Calculated properties

## C4H5BrClN3 [P-1, #2], (001)-plane biaxial strain: +4.5%
HSE06+D3 results
longest distance from Br to its first shell of neighbours: 1.869 Å
strain normal to the (001) plane: -3.968 %

## TlNbOBr4 [C2], -0.8% biaxial strain in the (010) plane
r2SCAN+rVV10 results
longest distance from Br to its first shell of neighbours: 2.561 Å
strain normal to the (010) plane: 0.301 %

## Au2Cs3Br [Immm, #71]
DFT (r2SCAN) results
longest distance from Br to its first shell of neighbours: 3.643 Å